| Crystal | Space group | Theory | Result |
|---|---|---|---|
| Zn4TeSe3 | P3m1 | r²SCAN+rVV10 | unit-cell volume 190.6 Å³; number of formula units Z 1 |
| PdNi3Sn2Si2 | Pm | PBE | unit cell volume 127.5 Å³; number of atoms in the cell 8 |
| tetragonal Mg2SnSiN4 | I-42m | PBEsol | unit cell volume (16 atoms) 193.5 Å³ |
| monoclinic AgAsO4 | C2/c | r²SCAN+U | volume of the conventional unit cell (Z = 4) 359.0 Å³ |
| tetragonal ordered Si0.5Ge0.5 | P4122 | r2SCAN | unit-cell volume 170.7 Å³; number of atoms in the cell 8; volume per atom 21.34 Å³ |
| tetragonal Ti3Ni4 | I4/mmm | r2SCAN | unit cell volume (Z = 2) 181.0 Å³ |
| orthorhombic BiPS4 (bismuth thiophosphate) | Ibca | OFR2 | volume of the unit cell (96 atoms) 2275 Å³ |
| orthorhombic AuSbS2 | Pnma | rev-vdW-DF2 | cell volume 375.7 Å³; number of formula units Z 4 |